Calculated properties

| Formula | Space group | Method | Result |
|---|---|---|---|
| Bi6In2Gd5 | P2/m, monoclinic | PBE+U | conventional cell volume (Z = 2) 799.8 Å³ |
| dilithium metasilicate | Cmc2_1, orthorhombic | rev-vdW-DF2 | conventional cell volume (Z = 4) 239.1 Å³; volume per atom 9.963 Å³ |
| Zn5Cu4Ir | P4/mmm, tetragonal | DFT (r2SCAN) | conventional cell volume 126.8 Å³; number of atoms in the cell 10 |
| 1T-tantalum disulphide | - | DFT-LDA | conventional cell volume 52.69 Å³; number of atoms in the cell 3 |
| CsRbBi2F8 | C2 | DFT-LDA | conventional cell volume 436.2 Å³; number of formula units Z 2 |
| 2H-plumbous iodide | - | DFT-LDA | conventional cell volume (3 atoms) 117.4 Å³ |
| filled skutterudite Fe4CeP12 | - | r2SCAN+D3 | conventional cell volume (Z = 2) 460.0 Å³ |
| NbTiDyO6 | P2_1/c, monoclinic | DFT (r2SCAN) | conventional cell volume (Z = 4) 421.9 Å³; volume per atom 11.72 Å³ |
| BiCaBaBr | R-3m, rhombohedral | LAK | conventional cell volume (hexagonal axes) 991.8 Å³; number of atoms in the cell 24 |
| Hg3ZnSe2Te2 | R3m | optPBE-vdW | conventional cell volume (hexagonal axes) 778.8 Å³; number of formula units Z 3; volume per atom 32.45 Å³ |
| tungsten hemicarbide | I4/mcm, tetragonal | DFT (r2SCAN) | conventional cell volume (12 atoms) 142.8 Å³ |
| SrLaNi2N2 | P-4m2 | DFT (PBEsol) | conventional cell volume 96.75 Å³; number of atoms in the cell 6 |
| Zn7BiO3F13 | P-1, triclinic | r2SCAN+rVV10 | conventional cell volume 549.6 Å³; number of atoms in the cell 48 |
| Ta2Ga2C | P63/mmc | r2SCAN+rVV10 | conventional cell volume 152.4 Å³; number of atoms in the cell 10; volume per atom 15.24 Å³ |
| NbTi2CN2 | I4mm, tetragonal | SevenNet-l3i5 (machine-learned potential) | conventional cell volume (12 atoms) 123.3 Å³ |
| P2ICl7 | P2_1, monoclinic | r2SCAN+D4 | conventional cell volume 601.0 Å³; number of atoms in the cell 20 |
| CoPtFe2 | Pmmm, orthorhombic | SevenNet-l3i5 (machine-learned potential) | conventional cell volume 49.73 Å³; number of atoms in the cell 4 |
| Cs2GeTe3O12 | R-3m, rhombohedral | DFT (r2SCAN) | conventional cell volume (hexagonal axes, 54 atoms) 764.6 Å³; volume per atom 14.16 Å³ |
| rhenium(IV) chloride | Cmce, orthorhombic | r2SCAN+rVV10 | conventional cell volume 456.8 Å³; number of atoms in the cell 20 |
| Li7B2 | P-3m1, trigonal | DFT (r2SCAN) | conventional cell volume (Z = 1) 148.8 Å³ |
| Pd6NiTa | I4/mmm, tetragonal | DFT (r2SCAN) | conventional cell volume (16 atoms) 233.3 Å³ |
| BiSbS3 | R3m, rhombohedral | PBE+D3(BJ) | conventional cell volume (hexagonal axes) 367.8 Å³; number of atoms in the cell 15; volume per atom 24.52 Å³ |
| Cd3SSeTe | P3m1 | Stillinger-Weber (force field) | conventional cell volume (6 atoms) 171.8 Å³ |
| α-divanadium pentoxide | Pmmn, orthorhombic | r2SCAN+rVV10 | conventional cell volume 172.6 Å³; number of atoms in the cell 14 |